DFT results

La2BeO4 (I-42d)
functional: r²SCAN
cell volume V (Z = 4): 433.7 Å³

zirconium boride ZrB12 (Fm-3m, No. 225)
functional: r2SCAN, at 300 K with vibrations
cell volume V: 409.8 Å³
number of formula units Z: 4

Ti-Ru-Pd-Ga compound TiRuPdGa (I-4m2, No. 119)
functional: rSCAN
cell volume V (8 atoms): 114.5 Å³

silver nickel chloride AgNiCl4 (P2/m, No. 10)
functional: r2SCAN+rVV10
cell volume V (6 atoms): 128.5 Å³